Compound; Symmetry; Method; Result
TaTi2Cr4Mo; Pmmm; HSE06 hybrid DFT; volume of the unit cell (8 atoms) 110.0 Å³
AlW; Pmma; DFT (PBEsol); "volume of the unit cell 60.52 Å³; number of atoms in the cell 4; volume per atom 15.13 Å³"